DFT results

Task: estimate the optB88-vdW result for the Zr-Cu compound Zr₃Cu (Pm-3m, cubic).
Answer: E_f 0.01 eV per atom

Task: estimate the r2SCAN result for the Ca-Mg-In compound Ca₄MgIn₅ (P4/mmm, tetragonal).
Answer: nearest-neighbour Mg–In distance 3.11 Å and nearest-neighbour Ca–In distance 3.30 Å

Q: What does r2SCAN+rVV10 give for C₁₂H₂₈Cd₃N₃₀O₂ (C2, monoclinic)?
A: The C11 is 67.8 GPa, the C12 is 31.9 GPa, the C13 is 25.8 GPa, the C22 is 41.4 GPa, the C23 is 18.6 GPa and the C33 is 49.6 GPa.

Task: estimate the HISS result for the (100) surface of LaPdAgSn2 (P4/nmm) (4.6 Å film).
Answer: calculated band-gap energy 0.00 eV

Q: What does r2SCAN+rVV10 give for cesium cerium palladium sulfide (CsCePdS₃) (P2₁/m, monoclinic)?
A: The electronic density of states at the Fermi level N(E_F) is 0.23 per eV per atom.

Task: estimate the r2SCAN+D3(BJ) result for the Ca-Pd-Zn compound Ca₂Pd₂Zn (Immm, orthorhombic) ([010], [100] shear strain component = +3.6%).
Answer: density of states within about 0.2 eV of the Fermi energy 0.394 states/eV per atom, total energy per atom referenced to zero strain 3.135 meV/atom and shear stress 1.398 GPa

Q: What does r2SCAN give for titanium vanadium antimonide (Ti₈VSb₂) (Immm, orthorhombic)?
A: The 5p orbital population per Sb atom (occupied states) is 3.8 and the DOS-weighted average of E − E_F over occupied Sb 5p states is -4.21 eV.

Task: estimate the r2SCAN result for rubidium sodium indium oxide (Rb₂NaInO₃) (Cmme, orthorhombic).
Answer: m_e*[100] 0.34 m_e, electron m* (∥ b) 0.37 m_e and electron effective mass along [001] 0.37 m_e

Task: estimate the PET-OMAD-S (machine-learned potential) result for copper zirconium phosphide (Cu₂ZrP₂) (P-3m1, trigonal) (at the lattice parameters of Cu₂ZrAs₂).
Answer: lowest zone-centre optic mode frequency (negative when imaginary) 80.66 1/cm

Q: What does HSE06 give for a chemically disordered alloy of CdO₀.₀₆₈Se₀.₉₃₂ (P6₃mc, hexagonal)?
A: The bandgap calculated with spin–orbit coupling (SOC) is 1.23 eV.

Q: What does r2SCAN give for tantalum palladium antimonide (TaPd₆Sb) (P4/mmm, tetragonal)?
A: The Pd–Pd nearest-neighbor distance is 2.74 Å, the nearest-neighbour Ta–Pd distance is 2.74 Å and the nearest-neighbour Pd–Sb distance is 2.81 Å.

Q: What does HSE06 give for a HgAg₂GeS₄(010) slab (Pc, monoclinic) (2 S termination above AgHg, from the bulk band edges)?
A: The E_vac − E_VBM is 6.39 eV.

Q: What does r2SCAN+U give for nickel neptunium tin oxide (NiNpSn₂O₈) (Cmmm, orthorhombic)?
A: The calculated band-gap energy is 1.84 eV.

Task: estimate the HSE06 with spin–orbit coupling result for Mg₃Si₉B₃₆C (R3m, rhombohedral).
Answer: intrinsic electrical conductivity divided by the relaxation time at 900 K 0.00051 ×10¹⁸ per Ω m s

Task: estimate the r2SCAN+rVV10 result for VCs₃O₃Se (P2₁/m, monoclinic).
Answer: bulk elastic modulus 26 GPa

Task: estimate the r2SCAN result for the Rh-Al compound RhAl₅ (I4/mcm, tetragonal).
Answer: rigidity modulus 48.8 GPa, modulus of elasticity 128 GPa, Poisson's ratio (μ) 0.31, density 4.00 g/cm³, bulk modulus 108 GPa and universal anisotropy factor A_U 0.72

Q: What does r2SCAN+rVV10 give for the (012) surface of K2TeCl6 (P21/c)?
A: The surface formation energy is 0.22 J m⁻².

Q: What does r2SCAN give for BaIr2Ga5 (Immm)?
A: The E_f is -0.56 eV per atom.

Task: estimate the r2SCAN result for AlIn₃P₃As (Amm2, orthorhombic) (under biaxial strain of -1.2% in the (010) plane).
Answer: lowest zone-centre optic mode frequency (negative when imaginary) 52.43 1/cm, average high-frequency dielectric constant 9.216 and static refractive index n(0) averaged over directions 3.036

Q: What does r2SCAN+U give for Li4Cr3VO8 (P2/m)?
A: The 3d orbital population per Cr atom (occupied states) is 4.1, the normalized first moment of the occupied Cr 3d projected density of states about the VBM is -2.98 eV, the 3d orbital population per V atom (occupied states) is 3.2, the normalized first moment of the occupied V 3d projected density of states about the VBM is -2.37 eV, the 2p orbital population per O atom (occupied states) is 5.1 and the normalized first moment of the occupied O 2p projected density of states about the VBM is -4.25 eV.

Q: What does r2SCAN+D3(BJ) give for C2H6Zn (P21/c)?
A: The lowest zone-centre optic mode frequency (negative when imaginary) is 49.96 1/cm.

Task: estimate the HSE06+D3 result for C2H8FN4O4P (Cc) (-1% uniaxial strain along [001]).
Answer: calculated lowest direct band-gap energy E_dir 6.697 eV, total energy per atom referenced to zero strain 0.070 meV/atom and uniaxial stress (+ tensile, − compressive) -0.171 GPa

Task: estimate the HSE06 result for Al₂In₃P₂As₃ (R3m, rhombohedral) (under biaxial strain of -1% in the (0001) plane).
Answer: calculated band-gap energy 1.24 eV

Q: What does r2SCAN+rVV10 give for potassium lead actinium oxide (KPbAcO₃) (P2₁/m, monoclinic)?
A: The electron effective mass m_n* (density of states) is 0.44 m_e, the effective conduction band density of states (300 K) is 7.3e+18 per cm³, the energy of the next conduction band above the lowest one is 0.90 eV, the valence-band hole effective mass is 2.7 m_e, the hole DOS mass m_dh is 4.9 m_e and the effective valence band density of states (300 K) is 2.7e+20 per cm³.

Task: estimate the r2SCAN result for the Ta-Ni-Ir compound Ta₂Ni₉Ir (P-1, triclinic).
Answer: calculated band-gap energy 0.00 eV

Q: What does r2SCAN+U give for lithium manganese aluminum oxide (Li₂MnAlO₄) (P2₁/c, monoclinic)?
A: The E above hull is 61 meV/atom and the density is 3.39 g/cm³.

Task: estimate the HSEsol result for NbTa₂YLa₂O₁₂ (C2/c, monoclinic).
Answer: magnetization M 0.00 μB/atom

Task: estimate the r2SCAN result for Sr2Ta2O7 (C2/m).
Answer: rigidity modulus 25.2 GPa, modulus of elasticity 69.1 GPa, Poisson's ratio (μ) 0.37, density 5.50 g/cm³, bulk modulus 87.5 GPa and universal anisotropy factor A_U 1.8

Task: estimate the r2SCAN result for yttrium platinum phosphide (YPt₈P₂) (C2/m, monoclinic).
Answer: electric field gradient (EFG) V_zz at yttrium nuclei 5.73 ×10²¹ V/m², electric field gradient asymmetry η at the yttrium nucleus 0.65, electric field gradient (EFG) V_zz at phosphorus nuclei -3.23 ×10²¹ V/m² and electric field gradient asymmetry η at the phosphorus nucleus 0.60

Q: What does r2SCAN give for yttrium iridium phosphide (YIr₂P) (I4₁/amd, tetragonal)?
A: The R at λ = 450 nm is 49 %, the R at λ = 550 nm is 51 %, the R at λ = 633 nm is 50 % and the R at λ = 650 nm is 51 %.

Task: estimate the r2SCAN result for the Ru-Rh compound Ru₃Rh (Pmmn, orthorhombic).
Answer: σ_abs/V for a small spherical nanoparticle in water at λ = 400–700 nm 5.5 μm²/μm³ and σ_abs/V for a small spherical nanoparticle in water at λ = 700–1350 nm 2.6 μm²/μm³

Task: estimate the r2SCAN result for a neutral aluminum vacancy in Mn-Co-Al compound Mn₂CoAl (F-43m, cubic) (in the aluminum-rich limit).
Answer: formation energy before geometry optimization 3.38 eV and change in net magnetic moment -2.8 μB